Calculated properties

compound; space group; system; theory; remark; result
KNaMnCl4; P21/m; -; r²SCAN+U+rVV10; -; hole effective mass along [010] 0.79 m₀
SrLa2Mg; Immm; -; DFT (r2SCAN); -; "σ_abs/V for a small spherical nanoparticle in water at λ = 400–700 nm 25 μm²/μm³; σ_abs/V for a small spherical nanoparticle in water at λ = 700–1350 nm 5.2 μm²/μm³"
Cd1 Hg2 S4 Zn1; I-42m, #121; -; AMSET without the carriers' screening of phonons (r²SCAN's bands fitted to HSE06's, with spin-orbit coupling); -; "AMSET electron drift mobility at T = 600 K 88 cm2/V·s; maximum n-type power factor at 600 K (AMSET) 2.8 μW/(cm K²); n-type Seebeck coefficient S (10¹⁹ cm⁻³, 600 K, AMSET) -153 uV/K; peak n-type ZT at 600 K with an assumed lattice thermal conductivity 0.15; AMSET electron mobility along the second-best axis at 600 K 87 cm2/V·s; polar optical phonon scattering rate of electrons in the pure crystal at 600 K 125.2 per ps"
Au2 Cu3 Pd1; Cmmm, #65; -; DFT (r2SCAN); -; average volume per atom 14.1 Å³/atom
Ag1 Cr1 Ge2; Amm2, #38; -; DFT (r2SCAN); -; "highest magnetic moment on any atom 3.24 μB; magnetization 0.01 T; magnitude of the spin polarisation of the Fermi-level density of states 24 %"
C15H10CdO6; P2/c; -; r²SCAN+rVV10; -; "convex hull distance ΔE_hull 177 meV/atom; cohesive energy 5.33 eV/atom; ρ 2.16 g cm⁻³"
Co2 In1 Sb1 Ta2; I-42d, #122; -; DFT (r2SCAN); -; "hole effective mass in the ab plane 0.51 m₀; hole effective mass along the c axis 2.3 m₀"
ZrCr2; Cmcm; -; DFT (r2SCAN); -; density of states at the Fermi level 0.75 per eV per atom
Cd1 Cl6 Na1 Sc1; P3, #143; -; DD-RSH-CAM; -; theoretical E_g^dir 5.504 eV
BaTe; Pm-3m; -0.5% biaxial strain in the (001) plane; PBEsol on HSE06 bands + SOC; -; "directionally averaged electron mobility at 300 K 55.16 cm2/V·s; electron mobility (strain-plane average, 300 K) 52.71 cm2/V·s; electron mobility μ_⊥ (perpendicular to the strained plane, T = 300 K) 60.05 cm2/V·s; hole mobility μ_h at 300 K (averaged over directions) 58.95 cm2/V·s; mean μ_p within the strained plane at T = 300 K 68.64 cm2/V·s; hole mobility perpendicular to the strained plane at 300 K 39.58 cm2/V·s"
La2 Sr1 Zn3; P4/mmm, #123; -; DFT (r2SCAN); -; density of states at the Fermi level 0.72 per eV per atom
K1 O3 Rb1 Te1; P321, #150; -; DFT (r2SCAN); -; "convex hull distance ΔE_hull 0.0 meV/atom; cohesive energy 3.69 eV/atom; ρ 3.89 g cm⁻³; ΔH_f (incl. SOC) -1.619 eV/atom"
Cd7 Mg1 Te8; F-43m, #216; tellurium antisite on the cadmium site (Te_Cd), 4b site (0.5, 0.5, 0.5), under growth conditions most favorable to the defect; r²SCAN+rVV10 with HSE06 band edges; -; E_form (E_F at midgap) 1.62 eV
P-3m1 Ge2Sb2Te5(0001) on P63mc InN(0001)A; -; -; r²SCAN+rVV10; -; "W_sep 1.00 J m-2; shortest nearest-neighbour distance across the interface 2.03 Å; interface dipole potential step ΔV 0.145 eV"
Br6 Cd1 K2 Sn1; R3, #146; -; r²SCAN+rVV10; -; "hole effective mass in the ab plane 1.0 m₀; hole effective mass along the c axis 0.87 m₀"
Ag1 Ge1 O5 Sb1; C2/c, #15; free carriers (electrons); r²SCAN + SOC; The undoped crystal's own electrons and holes change the coefficient by 10 μV/K or more up to 10¹⁸ per cm³ at 900 K, and the second set's often at heavier doping and lower temperature too. Those values hang on the gap, and on giving electrons and holes the same relaxation time. r2SCAN usually makes a gap too narrow. HSE06 gives these bands a gap of 2.05 eV; "absolute Seebeck coefficient S(T = 300 K) at doping level N = 1e+18 cm⁻³ -346 uV/K; absolute Seebeck coefficient S(T = 300 K) at doping level N = 1e+19 cm⁻³ -162 uV/K; absolute Seebeck coefficient S(T = 300 K) at doping level N = 1e+20 cm⁻³ -45 uV/K"
Be1 Ge1 S4 Tl2; I-4, #82; -; DFT (r2SCAN); -; "Bader volume averaged over Tl sites 29.1 Å³; Bader volume averaged over Be sites 2.1 Å³; Bader volume averaged over Ge sites 13.2 Å³; Bader volume averaged over S sites 28.4 Å³"
Ba2 N2 O12 Si6 Sr1; P-3, #147; -; DFT (r2SCAN); -; "clamped-ion dielectric permittivity ε(∞) 2.93; ionic contribution to the dielectric constant 6.82; index of refraction 1.71; birefringence magnitude 0.001; reflectivity below the band gap 0.069; electronic polarisability 29.1 Å³ per formula unit"
bilayer GaGeS; -; -; r²SCAN+rVV10; this method failed a lab check: work of separation; work of separation W_sep 0.256 J m-2
YPd6Sn; P4/mmm; -; DFT (r2SCAN); -; "L* 81; CIE a* -1; CIELAB b* 3; colour coordinate C* (CIELAB) 3"
spinel CoCr2O4; Fd-3m; (100) surface; HSE06, as a correction to r²SCAN+rVV10; about 0.6 eV less on a face of like energy; "surface HSE06 ionisation potential (IP) 5.41 eV; depth of the HSE06 conduction band edge below the vacuum level at the most stable surface 1.57 eV"
Ag1 In1 O8 W2; C2/c, #15; -; DFT (r2SCAN); -; "phonon free energy at 50 K 67 meV/atom; phonon free energy at 100 K 65 meV/atom; phonon free energy at 200 K 54 meV/atom; phonon free energy at 298 K 36 meV/atom; phonon free energy at 600 K -57 meV/atom; phonon free energy at 1000 K -234 meV/atom"
Nb4VO12; P1; -; hybrid DFT (HSE06); -; maximum absolute local magnetic moment on V (atomic-sphere integration) 0.75 μB
CaCu2S2; I41/amd; -; DFT (r2SCAN); -; valence-band separation E_v1 − E_v2 0.00 eV